{"formula": "Hf7ZrO16", "sg": "I-4m2", "case": "neutral Hf vacancy, site 2a at 0 0 0, Hf-rich", "xc": "r²SCAN", "unrelaxed E_form [eV]": 18.41, "variation of the total magnetic moment [μB]": 2}
{"formula": "alpha-Ga4GeO8", "sg": "C2/m", "case": "neutral O vacancy, site 4i at 0.11 0 0.7, O-rich", "xc": "r²SCAN", "unrelaxed E_form [eV]": 5.05, "variation of the total magnetic moment [μB]": 0.0}
{"formula": "NiCo4VS8", "sg": "R3m, rhombohedral", "case": "neutral missing S atom (Va_{S}), Wyckoff position 9b (0.18, 0.82, 0.2), in the S-rich limit", "xc": "r²SCAN", "unrelaxed E_form [eV]": 3.03, "variation of the total magnetic moment [μB]": 0.0}
{"formula": "Sr3Ag2Zn9", "sg": "Immm", "case": "neutral Zn vacancy, site 8l at 0 0.29 0.13, Zn-rich", "xc": "r²SCAN", "unrelaxed E_form [eV]": 0.96, "variation of the total magnetic moment [μB]": 0.0}
{"formula": "SrSiO3", "sg": "P-1, triclinic", "case": "neutral missing Sr atom (v_{Sr}), Wyckoff position 2i (0.41, 0.77, 0.35), Sr-rich limit", "xc": "r²SCAN", "unrelaxed E_form [eV]": 11.56}
{"formula": "M-Nb2O5", "sg": "I4/mmm", "case": "neutral Nb vacancy, site 8i at 0.4 0 0, Nb-rich", "xc": "r²SCAN", "unrelaxed E_form [eV]": 17.38, "variation of the total magnetic moment [μB]": 3}
{"formula": "YPd2Si2", "sg": "I4/mmm, tetragonal", "case": "neutral missing Y atom (v_{Y}), Y-rich", "xc": "r²SCAN", "unrelaxed E_form [eV]": 4.68, "variation of the total magnetic moment [μB]": 0.0}
{"formula": "Mo2C", "sg": "Pbcn, orthorhombic", "case": "neutral missing Mo atom (v_{Mo}), Mo-rich", "xc": "r²SCAN", "unrelaxed E_form [eV]": 2.89, "variation of the total magnetic moment [μB]": 0.0}
{"formula": "A15 Cr3Ge", "case": "neutral missing Ge atom (v_{Ge}), Ge-rich", "xc": "r²SCAN", "remark": "ends as Cr on Ge's site beside a vacancy of Cr", "unrelaxed E_form [eV]": 3.11, "variation of the total magnetic moment [μB]": 0.2}